r2SCAN+rVV10 gives RbNaPtC₂ in P3̄m1, #164 a volume of 22.6 Å³ per atom.